Crystal	Space group	System	Method	Remark	Result
In$_{6}$MgY$_{5}$	Immm, orthorhombic	-	r²SCAN	-	mean Bader basin volume (Y) 18.5 Å³; mean Bader basin volume (Mg) 9.5 Å³; mean Bader basin volume (In) 34.6 Å³
ZnNbSc$_{2}$	P4/mmm, tetragonal	-	optB86b-vdW	doubtful: it includes the strain energy of another functional's geometry	energy of formation -0.1 eV/atom
Ti7VN8	Fm-3m	(110) surface, ending in Ti3VN4 over Ti4N4	r²SCAN	-	work function 3.2 eV
Ru$_{2}$AgBa$_{3}$O$_{9}$	P$\bar{3}$m1, trigonal	-	r²SCAN	-	mean Bader charge (Ag) 0.90 e; mean Bader charge (Ba) 1.61 e; mean Bader charge (Ru) 2.09 e; mean Bader charge (O) -1.10 e
Sb$_{2}$InSn	P4/mmm, tetragonal	-1% biaxial strain in the (001) plane	HSE	-	mean in-plane stress, positive in tension -1.751 GPa
Fm-3m CdF2(110) on Pnma MoO3(100)	-	-	r2SCAN+rVV10	-	work of separation 0.373 J/m²; shortest distance across 2.39 Å; interface dipole 0.587 eV
AlGa$_{2}$Ir$_{3}$	P4/mmm, tetragonal	-	GGA-PBEsol	-	bulk modulus 245 GPa
GaPtFe$_{2}$	F$\bar{4}$3m, cubic	-	r²SCAN	-	nearest neighbours (Fe–Fe) 2.58 Å; nearest neighbours (Fe–Pt) 2.58 Å; nearest neighbours (Pt–Ga) 2.58 Å
AlFe$_{2}$	I4$_{1}$/amd, tetragonal	-	r²SCAN	-	site moments (Al) -0.13 μB
U$_{2}$FeS$_{5}$	C2/c, monoclinic	at 300 K	r²SCAN	-	lattice thermal conductivity 2.3 W/(m K); isotopically pure lattice thermal conductivity 2.3 W/(m K); lattice thermal conductivity in 100 nm grains 1.6 W/(m K); lattice thermal diffusivity 1.2 mm²/s; isochoric heat capacity 1.88 MJ/(m³ K); heat capacity weighted anharmonic linewidth percent of frequency 2.6
Cu$_{5}$ZrY$_{4}$	P4/mmm, tetragonal	-	r²SCAN	-	volume 20 Å³/atom
ZnPdBa	P$\bar{6}$m2, hexagonal	-	r²SCAN	-	states at the Fermi level per eV per atom of its element (Ba 5d) 0.58; states at the Fermi level per eV per atom of its element (Pd 4d) 0.11; states at the Fermi level per eV per atom of its element (Zn 3d) 0.005
TiCoPtGa	F-43m	-	r²SCAN	-	reflectance (450 nm) 50 %; reflectance (550 nm) 54 %; reflectance (633 nm) 50 %; reflectance (650 nm) 49 %
CaTiTeO6	P312	self-trapped hole	r²SCAN	-	trapping energy 0.71 eV; level above valence band 1.94 eV; distortion energy 1.23 eV; hopping barrier 0.25 eV
AlIn2GaPSb3	Pm	-	GGA-PBEsol	-	density of states within about 0.4 eV of the Fermi level 0.124 states/eV per atom; shear modulus (Hill average) 23.42 GPa; Young's modulus (Hill average) 60.74 GPa; highest zone-centre vibration of the computed cell 345.9 cm⁻¹; energy of mixing from In3GaPSb3 and Al3GaPSb3 in the Amm2 structure 14.12 meV/atom; Poisson's ratio (Hill average) 0.297
Pd$_{4}$VHf$_{2}$As$_{4}$	Pm, monoclinic	-	r²SCAN	-	field gradient Vzz (V) 0.76 ×10²¹ V/m²; field gradient's asymmetry (V) 0.84; quadrupole coupling size (V) 0.954 MHz; highest NQR line (V) 0.189 MHz
SnGeSeTe	Pm, monoclinic	-	GGA-PBEsol	-	lattice constant a 4.192 Å; lattice constant b 4.193 Å; lattice constant c 6.157 Å; density 6.106 g/cm³; mean distance to the nearest neighbour 2.772 Å; β of the conventional cell 90.13 °
L12 Ir$_{3}$Ti	Pm$\bar{3}$m, cubic	-	DFT-LDA	-	density of states within about 0.2 eV of the Fermi level 0.658 states/eV per atom; mean Fermi velocity 5.018 10⁵ m/s
wurtzite zinc oxide	P6$_{3}$mc, hexagonal	tin atom occupying a zinc lattice site	PBE0	at or just beyond a band edge in HSE06	transition level above valence band (+1/0) 2.96 eV; transition level below conduction band (+1/0) 0.25 eV
Pd$_{2}$YbGe$_{2}$	I4/mmm, tetragonal	-	r²SCAN	-	energy of formation -0.8 eV/atom
TiZrTe$_{4}$	C2/m, monoclinic	-	r2SCAN+rVV10	-	reflectance (450 nm) 34 %; reflectance (550 nm) 31 %; reflectance (633 nm) 37 %; reflectance (650 nm) 40 %
LiMnO$_{4}$·3H$_{2}$O	P6$_{3}$mc, hexagonal	-	r2SCAN+rVV10	-	mean on site force constant (Li) 61 N/m; mean on site force constant (Mn) 1133 N/m; mean on site force constant (O) 414 N/m; mean on site force constant (H) 278 N/m
CdAl4Sb4S	R3m	-	r2SCAN+rVV10	-	distance to the next valence band 0.00 eV
In$_{2}$MgGeN$_{4}$	I$\bar{4}$2m, tetragonal	-	r²SCAN	-	binding energy of a hydrogen-like donor 18.4 meV; orbital radius of a hydrogen-like donor 36.6 Å; static permittivity that screens a point charge 10.7